Simulation summary

With r2SCAN+rVV10, we obtain for the neutral Sr vacancy in Ga3Co2Sr in Cmcm, #63 (24-atom supercell, referenced to the pure elements) a formation enthalpy of 2.21 eV.

With r2SCAN meta-GGA, we obtain for Pd4LaCaGe2 in P-6m2, #187 an occupation n_5d per La atom of 1.9, a normalized first moment of the occupied La 5d projected density of states about E_F of -2.65 eV, an occupation n_4f per La atom of 0.2, a normalized first moment of the occupied La 4f projected density of states about E_F of -2.15 eV, an occupation n_4d per Pd atom of 9.3 and a normalized first moment of the occupied Pd 4d projected density of states about E_F of -3.38 eV.